Calculations on P-3m1 Ta2C(0001) on Pbcn Mo2C(010) with r2SCAN+rVV10 yield a W_sep of 5.33 J m-2, a shortest film–substrate distance of 2.17 Å and a ΔΦ (Ta2C relative to Mo2C) of 0.65 eV.